monoclinic Ni1 Pt1 Y2 [No. 11]
functional: r²SCAN
states at the Fermi level: 0.66 per eV per atom

tetragonal Ca2 Ge1 N4 Si1 [No. 82], substitutional Li impurity at the Ca site, 2a site at x = 0, y = 0, z = 0, in equilibrium with the competing phases the host would decompose into
functional: r2SCAN with HSE06 band edges
remark: further charges may be stable
formation energy with Fermi level at valence band top (charge +1): 2.04 eV
formation energy with Fermi level at valence band top (charge 0): 2.00 eV
formation energy with Fermi level at valence band top (charge -1): 2.56 eV

tetragonal Al4 Co2 Fe1 [No. 139]
functional: r²SCAN
colour CIELAB (L*): 78
colour CIELAB (a*): 2
colour CIELAB (b*): 7
colour CIELAB (C*): 7

silicon (Si), monovacancy, growth conditions most conducive to defect formation
functional: r2SCAN with HSE06 band edges
remark: In silicon so small a cell misses the pairing of the vacancy's bonds, so +1 comes out stable, which it isn't, and in r2SCAN the levels were 0.4 eV off
formation energy with Fermi level at valence band top (charge +2): 3.71 eV
formation energy with Fermi level at valence band top (charge +1): 3.60 eV
formation energy with Fermi level at valence band top (charge 0): 4.10 eV
formation energy with Fermi level at valence band top (charge -1): 4.86 eV
formation energy with Fermi level at valence band top (charge -2): 6.05 eV
formation energy with Fermi level at valence band top (charge -3): 7.60 eV

Immm Sr2PdO3(001) on P42/nmc ZrO2(100)
functional: r2SCAN+rVV10
work of separation: 1.84 J/m²
shortest distance across: 2.07 Å
interface dipole: -2.29 eV

orthorhombic Al1 Pd5 Pt6 [No. 71]
functional: r²SCAN
mean Bader basin volume (Pd): 14.2 Å³
mean Bader basin volume (Pt): 17.1 Å³
mean Bader basin volume (Al): 5.2 Å³

tetragonal barium peroxide [No. 139]
functional: HSE06
calculated band gap: 3.75 eV

tetragonal Ca3 N6 W2 [No. 139], -1.2% biaxial strain parallel to (001)
functional: HSE06
calculated band gap: 0.00 eV

tetragonal F2 Hg1 Tl2 [No. 139], neutral antisite Hg on the Tl sublattice, supercell size: 25 atoms
functional: r²SCAN
mean outward shift of the defect site's first shell of neighbours: -0.037 Å
largest shift of a host atom: 0.497 Å

triclinic Np1 S5 Tl5 [No. 2]
functional: r2SCAN+rVV10
volume: 28.1 Å³ per atom

Na3CuCl4 [I-42m]
functional: HSE06
electron effective mass: 0.44 electron masses

monoclinic Ag3 Cr1 O8 P2 [No. 12]
functional: r2SCAN+U
mean field temperature: 10 K
Curie Weiss temperature: -9.6 K
magnon bandwidth: 1.8 meV
fastest magnon speed: 1.4 km/s

monoclinic Al4 N3 P1 [No. 8]
functional: PET-OMat-S (machine-learned potential)
volume: 12.8 Å³ per atom

monoclinic La1 Se6 Sn3 [No. 11]
functional: r2SCAN+rVV10
calculated band gap: 0.00 eV

tetragonal ditantalum boride (Ta2B) [No. 140]
functional: r²SCAN
root-mean-square Fermi velocity: 5.02 10⁵ m/s
plasma frequency along a: 3.69 eV
plasma frequency along b: 3.69 eV
plasma frequency along c: 6.03 eV

orthorhombic Ba3 Cu1 Ga4 [No. 59]
functional: r²SCAN
mean Bader basin volume (Ba): 30.7 Å³
mean Bader basin volume (Cu): 19.6 Å³
mean Bader basin volume (Ga): 30.2 Å³